Simulation summary

Crystal	Space group	Method	Result
FeSi-type AlPd	-	EAM (force field)	cell volume (8 atoms) 128.7 Å³
Ti4HfS10	C2/m	r²SCAN+rVV10	cell volume 598.4 Å³; number of formula units Z 2